Simulation summary

crystal & symmetry & method & result \\
\hline
TiNbAu & P4/nmm & SevenNet-l3i5 (machine-learned potential) & unit cell volume (Z = 2) 105.7 Å³; volume per atom 17.61 Å³ \\
Tm$_2$ZrN$_3$ & P$\bar{3}$m1 & r2SCAN & unit cell volume (6 atoms) 77.88 Å³; volume per atom 12.98 Å³ \\
Mg2CuGaSe4 & I-42m & BEEF-vdW & unit cell volume 403.0 Å³; number of atoms in the cell 16 \\
KIrCl$_4$ & C2/c & r2SCAN+rVV10 & unit cell volume (Z = 4) 688.6 Å³ \\
Li$_2$AgTaO$_4$ & P$\bar{6}$m2 & PET-MAD-S 1.6 (machine-learned potential) & cell volume V 104.0 Å³; number of atoms in the cell 8 \\
Ti4ReSe8 & C2/m & PET-OMat-S (machine-learned potential) & unit cell volume (26 atoms) 532.8 Å³ \\
KCl$_2$ & C2/m & PBEsol & unit cell volume 368.6 Å³; number of formula units Z 4 \\
AlB$_4$N$_4$P & Cm & PBEsol & unit cell volume 155.8 Å³; number of atoms in the cell 20 \\
RbAs$_4$O$_6$Br & P6/mmm & r2SCAN+rVV10 & unit cell volume (12 atoms) 216.0 Å³ \\
SbSc$_3$S$_4$Te$_2$ & Cm & HSE06 & unit cell volume 675.4 Å³; number of atoms in the cell 20 \\
Hf$_2$ZrCr$_3$N$_6$ & P$\bar{6}$2m & r2SCAN & unit cell volume 120.5 Å³; number of atoms in the cell 12 \\
Ba$_2$Ti$_2$Fe$_2$As$_4$O & I4/mmm & r2SCAN & unit-cell volume 454.7 Å³; number of formula units Z 2 \\
Sc$_3$InN$_4$ & Pm$\bar{3}$m & OFR2 & unit cell volume 93.22 Å³; number of formula units Z 1; volume per atom 11.65 Å³ \\
beta-brass (CuZn) & - & PBEsol & cell volume V 24.75 Å³; number of formula units Z 1 \\
Sc$_4$PtPd$_2$Zn & R$\bar{3}$m & PBEsol & unit cell volume (hexagonal axes, Z = 3) 420.9 Å³; volume per atom 17.54 Å³ \\
La$_2$Zr$_2$BiPb & Imma & PET-MAD-S 1.6 (machine-learned potential) & unit cell volume (Z = 4) 707.5 Å³ \\
Ti$_3$MoCo$_2$Si$_2$Ge & Pm & PBEsol & unit cell volume 121.4 Å³; number of atoms in the cell 9 \\
Cd4S3Se & Pm & PBEsol & conventional cell volume (8 atoms) 205.1 Å³ \\
Sc2InAlO6 & P-6m2 & SevenNet-0 (machine-learned potential) & conventional cell volume 120.5 Å³; number of formula units Z 1; volume per atom 12.05 Å³ \\
WBO4 & I41/a & r2SCAN+U & volume of the unit cell 190.6 Å³; number of atoms in the cell 24; volume per atom 7.940 Å³ \\
Zr3SnSi & Cmmm & N12 & conventional cell volume 402.3 Å³; number of formula units Z 4 \\
Ag$_2$Ni(BO$_3$)$_2$ & C2/m & r2SCAN+U & unit cell volume 234.5 Å³; number of formula units Z 2 \\
Li$_2$NbBiO$_6$ & R3 & SevenNet-0 (machine-learned potential) & unit-cell volume (hexagonal axes) 371.8 Å³; number of atoms in the cell 30; volume per atom 12.39 Å³ \\
VMo$_4$Ir$_5$ & P4/mmm & r2SCAN & conventional cell volume 145.3 Å³; number of formula units Z 1 \\